DFT results

r²SCAN+rVV10 predicts that WVSe4 (P-6m2) has a sizes of spin moments (with spin-orbit coupling, V) of 1.02 μB and a net spin moment (with spin-orbit coupling) of 0.98 μB per formula unit.
PET-OMat-S (machine-learned potential) gives CdCrF6 (R-3) (on the lattice of ZnCrF6) a lowest optical phonon at the zone centre (negative if imaginary) of 121.3 cm⁻¹.
r²SCAN gives Y2PtCu4Ga3 (P-4m2) a bulk modulus of 113 GPa.
r²SCAN+rVV10 with HSE06 band edges gives nitrogen at the selenium position in Cd2TeSe (P-4m2) (growth conditions most conducive to defect formation) a formation energy with Fermi level at valence band top (charge +1) of 3.99 eV, a formation energy with Fermi level at valence band top (charge 0) of 3.52 eV and a formation energy with Fermi level at valence band top (charge -1) of 3.58 eV.
r²SCAN+rVV10 predicts that WTeSe (P-3m1) has an electrons per atom (filled shells, Se 4p) of 4.3 and a band centre from the valence band top (filled shells, Se 4p) of -4.05 eV.
HSE06 + SOC predicts that HgGeS (Pmmn) has a undoped Seebeck coefficient (300 K) of -3 μV/K, a undoped Seebeck coefficient (600 K) of -5 μV/K and a undoped Seebeck coefficient (900 K) of -10 μV/K.
r²SCAN gives Sr2MnWO6 (P21/c) (+2.4% biaxial strain in the (100) plane) (remark: not the ground state) a net magnetic moment of 0.50 μB per atom.
r²SCAN+D3(BJ)-ATM predicts that YLiSe2 (I41/amd) has a formation energy of -1.97 eV per atom.
DFT-LDA predicts that ScSiSe3 (P-31m) (remark: doubtful) has a hole mass (harmonic mean over directions) of 0.963 m_e.
r²SCAN+rVV10 predicts that K2S3 (Cmc21) (at T = 300 K) has a median free path (heat carriers) of 9.3 nm, a median speed (heat carriers) of 2.2 km/s and a median lifetime (heat carriers) of 3.8 ps.
r²SCAN gives Au3PtSc4 (Pmmm) a states at Fermi level with spin-orbit coupling of 0.60 per eV per atom.
r²SCAN gives CoLa2CaSr (P4/mmm) an electrons per atom (filled shells, La 5d) of 2.5, a band centre from the Fermi level (filled shells, La 5d) of -1.30 eV, an electrons per atom (filled shells, La 4f) of 0.2, a band centre from the Fermi level (filled shells, La 4f) of -1.09 eV, an electrons per atom (filled shells, Co 3d) of 8.0 and a band centre from the Fermi level (filled shells, Co 3d) of -1.53 eV.
r²SCAN + SOC predicts that TlLu3C (Pm-3m) (remark: The undoped crystal's own electrons and holes change the coefficient by 10 μV/K or more up to 10²⁰ per cm³ at 300 K, up to 10²⁰ at 600 K and up to 10²¹ at 900 K, and the second set's often at heavier doping and lower temperature too. Those values, of which some even have their sign reversed, hang on the overlap, and on giving electrons and holes the same relaxation time. r2SCAN can close a real gap. HSE06 gives these bands no gap) has a undoped Seebeck coefficient with scattering by density of states (300 K) of 23 μV/K, a undoped Seebeck coefficient with scattering by density of states (600 K) of -6 μV/K and a undoped Seebeck coefficient with scattering by density of states (900 K) of -20 μV/K.
r²SCAN + SOC gives Ag4TeSe2 (P1) a valence spin splitting of 19 meV and a conduction spin splitting of 12 meV.
HSE06+D3 gives W2Mo2S7Te (P3m1) a lattice constant a of 3.179 Å, a lattice constant c of 25.48 Å, a density of 6.789 g/cm³, a mean distance to the nearest neighbour of 2.416 Å, a shortest distance from Mo to its first shell of neighbours of 2.374 Å and a longest distance from Mo to its first shell of neighbours of 2.670 Å.
r²SCAN+rVV10 predicts that InBiCaBr6 (P-31c) has a distance to the next valence band of 0.12 eV.
r²SCAN+rVV10 predicts that Pu3ScTl3S8 (R-3m) has a states at the Fermi level per eV per atom of its element (Tl 6s) of 0.004, a states at the Fermi level per eV per atom of its element (Tl 6p) of 0.017, a states at the Fermi level per eV per atom of its element (Sc 3d) of 0.006, a states at the Fermi level per eV per atom of its element (Pu 6d) of 0.033, a states at the Fermi level per eV per atom of its element (Pu 5f) of 2.44 and a states at the Fermi level per eV per atom of its element (S 3p) of 0.025.
r²SCAN+rVV10 predicts that a-Ta0.6Al0.24Ge0.16O2.18 (remark: a learned potential made the glass) has an electronic dielectric constant of 3.76 and a static dielectric constant of 14.0.
r²SCAN predicts that Sn2Cr3Se6 (C2/m) has a states at the Fermi level per eV per atom of its element (Cr 3d) of 0.59, a states at the Fermi level per eV per atom of its element (Sn 5s) of 0.034, a states at the Fermi level per eV per atom of its element (Sn 5p) of 0.30 and a states at the Fermi level per eV per atom of its element (Se 4p) of 0.12.
r²SCAN+rVV10 with HSE06 band edges predicts that rhenium at the tungsten position in MoWS4 (P-3m1) (growth conditions most conducive to defect formation) (remark: further charges may be stable) has a formation energy with Fermi level in mid gap of 0.69 eV.
In the lab, Cr2Ag2O7 (P-1) shows a formation enthalpy of -1218 kJ/mol (298 K). r²SCAN gives Cr2Ag2O7 (P-1) a formation energy of -1.38 eV per atom.
HSE06 + SOC gives electrons in BaCu2SiTe4 (I222) a Seebeck coefficient at 600 K (doping 1e+18 per cm³) of -432 μV/K, a Seebeck coefficient at 600 K (doping 1e+19 per cm³) of -242 μV/K and a Seebeck coefficient at 600 K (doping 1e+20 per cm³) of -86 μV/K.
r²SCAN gives In6Mg5 (C2/m) an interband ε2 (0.5 eV) of 188, an interband ε2 (0.75 eV) of 100, an interband ε2 (1 eV) of 62, an interband ε2 (1.25 eV) of 40, an interband ε2 (1.5 eV) of 31 and an interband ε2 (2 eV) of 19.
r²SCAN+U gives Ca2MgFeC4O12 (P-1) a mean on site force constant (Ca) of 124 N/m, a mean on site force constant (Mg) of 153 N/m, a mean on site force constant (Fe) of 163 N/m, a mean on site force constant (C) of 902 N/m and a mean on site force constant (O) of 398 N/m.
r²SCAN gives the (100) surface of Fe6SnSi (P4/mmm) (ending in Fe3Si over Fe3Sn) a work function of 4.55 eV.
Meep, on r²SCAN+rVV10 predicts that Hf4GeN3 (P63/mmc) has a wire-grid extinction ratio at 193 nm of 32.3 dB and a wire-grid transmittance at 193 nm of 27 %.
r²SCAN+D3(BJ)-ATM+SOC gives niobium at the scandium position in Ag2ScSb (P4/mmm) (1 out of 8) a substitution energy of 2.16 eV.
r²SCAN predicts that GaNdGe2O7 (P21/c) (remark: 4f levels left out) has a gap slope with pressure of 42.5 meV/GPa, a calculated gap slope with log volume of -6.09 eV, a calculated least direct gap slope with log volume of -5.64 eV and a hydrostatic bulk modulus of 143 GPa.
r²SCAN+rVV10 gives the Sb(0001)/Nb3Au(111) interface a work of separation of 2.36 J/m², a shortest distance across of 2.87 Å and a contact potential of 0.12 eV.
r²SCAN+rVV10 gives Sn2Cd2As3P (C2) (at T = 600 K) a lattice thermal conductivity within one 100 nm grain (a) of 1.9 W/(m K), a lattice thermal conductivity within one 100 nm grain (b) of 1.9 W/(m K) and a lattice thermal conductivity within one 100 nm grain (c) of 1.8 W/(m K).
r²SCAN predicts that PtPd5Zr2 (Pbam) has a unscreened plasma energy of free electrons of 2.46 eV, a lowest plasmon of 9.43 eV, a sunlight absorbed by an opaque piece of 43 %, a daylight through a 10 nm film of 8 %, a width of hyperbolic range of 0.00 eV and a mean interband ε2 from 800 to 2500 nm of 13.
r²SCAN+rVV10 predicts that CsNO3 (R3m) has a net magnetic moment of 0.00 μB per atom.